We ran r2SCAN + spin-orbit coupling on GdLi₃As₂ (P3̄m1) and found that its Gd orbital magnetic moment (spin quantization axis along a) is 0.013 μB.

We ran r2SCAN + spin-orbit coupling on Fe₂TiB₄ (Immm) and found that its Ti orbital magnetic moment (spin quantization axis along a) is 0.006 μB.

We ran r2SCAN + spin-orbit coupling on FeV₆Si (Pm3̄) and found that its Fe orbital magnetic moment (spin quantization axis along a) is 0.021 μB.

We ran r2SCAN + spin-orbit coupling on AuCr₂V₃ (P4/mmm) and found that its orbital moment of Au for c-axis magnetisation is 0.004 μB and its Au orbital magnetic moment (spin quantization axis along a) is 0.012 μB.

We ran r2SCAN + spin-orbit coupling on CrN (F-43m) and found that its Cr orbital magnetic moment (spin quantization axis along a) is -0.011 μB.

We ran r2SCAN + spin-orbit coupling on Cr₃RbSe₃ (P6₃/m) and found that its Se orbital magnetic moment (spin quantization axis along a) is -0.001 μB.

We ran r2SCAN + spin-orbit coupling on PdMnAs (P6̄2m) and found that its orbital moment of Pd for c-axis magnetisation is 0.010 μB.

When Pt₂NiCo (P4/mmm) is calculated with r2SCAN + spin-orbit coupling, the orbital moment of Co for c-axis magnetisation is 0.110 μB.

When IrNiB (Fdd2) is calculated with r2SCAN + spin-orbit coupling, the orbital moment of Ni for c-axis magnetisation is 0.019 μB.

When PtCo₃Sc₄ (Pmmm) is calculated with r2SCAN + spin-orbit coupling, the orbital magnetic moment of platinum with spins along the b axis is 0.022 μB.

We ran r2SCAN + spin-orbit coupling on PtAgLa₂O₆ (C2/m) and found that its orbital moment μL of Ag for spins parallel to [0 1 −0.03] is 0.018 μB and its orbital moment μL of Ag for spins parallel to [−0.50 0.03 1] is 0.039 μB.

When GaFe₁₄V (Cmmm) is calculated with r2SCAN + spin-orbit coupling, the orbital moment of V for c-axis magnetisation is -0.026 μB and the V orbital magnetic moment (spin quantization axis along a) is -0.026 μB.

We ran r2SCAN + spin-orbit coupling on CoLaN (P4₂/mmc) and found that its orbital moment of Co for c-axis magnetisation is 0.059 μB, its orbital moment of N for c-axis magnetisation is 0.002 μB, its Co orbital magnetic moment (spin quantization axis along a) is 0.066 μB and its N orbital magnetic moment (spin quantization axis along a) is 0.000 μB.

When Ni2RhIr2 (P-3m1) is calculated with r2SCAN + spin-orbit coupling, the orbital moment of Ni for c-axis magnetisation is 0.054 μB, the orbital moment of Ir for c-axis magnetisation is -0.009 μB and the Ir orbital magnetic moment (spin quantization axis along a) is 0.000 μB.

We ran r2SCAN + spin-orbit coupling on CrAuS₂ (R3m) and found that its orbital moment of Au for c-axis magnetisation is -0.003 μB, its Au orbital magnetic moment (spin quantization axis along a) is 0.007 μB and its Cr orbital magnetic moment (spin quantization axis along a) is -0.031 μB.

When MnFeRuSi (F-43m) is calculated with r2SCAN + spin-orbit coupling, the orbital magnetic moment of ruthenium with spins along [1 1̄ 1] is -0.013 μB and the orbital magnetic moment of ruthenium with spins along [110] is -0.002 μB.

We ran r2SCAN + spin-orbit coupling on PdCo₂Zr₃ (P4/mmm) and found that its orbital moment of Co for c-axis magnetisation is 0.053 μB and its Co orbital magnetic moment (spin quantization axis along a) is 0.053 μB.

We ran r2SCAN + spin-orbit coupling on FeTaHf₂ (P4/mmm) and found that its orbital moment of Fe for c-axis magnetisation is 0.019 μB.

When TaFeSi (Pnma) is calculated with r2SCAN + spin-orbit coupling, the orbital magnetic moment of iron with spins along the b axis is 0.117 μB and the orbital moment of Fe for c-axis magnetisation is 0.100 μB.

We ran r2SCAN + spin-orbit coupling on Ga₂FeTa₆ (P6̄2m) and found that its orbital moment of Fe for c-axis magnetisation is 0.033 μB and its Fe orbital magnetic moment (spin quantization axis along a) is 0.037 μB.

When NiV₆As (Pm3̄) is calculated with r2SCAN + spin-orbit coupling, the V orbital magnetic moment (spin quantization axis along a) is -0.004 μB and the Ni orbital magnetic moment (spin quantization axis along a) is 0.028 μB.

We ran r2SCAN + spin-orbit coupling on GaCuCoHf (F4̄3m) and found that its orbital magnetic moment of cobalt with spins along [1 1̄ 1] is 0.065 μB and its orbital magnetic moment of cobalt with spins along [110] is 0.073 μB.

When ScZrCoCu (F-43m) is calculated with r2SCAN + spin-orbit coupling, the Sc orbital magnetic moment (spin quantization axis along a) is -0.006 μB, the Zr orbital magnetic moment (spin quantization axis along a) is -0.003 μB and the Co orbital magnetic moment (spin quantization axis along a) is 0.051 μB.

We ran r2SCAN + spin-orbit coupling on IrFe₄Ti (F4̄3m) and found that its Ti orbital magnetic moment (spin quantization axis along a) is -0.065 μB, its Fe orbital magnetic moment (spin quantization axis along a) is 0.076 μB and its Ir orbital magnetic moment (spin quantization axis along a) is 0.143 μB.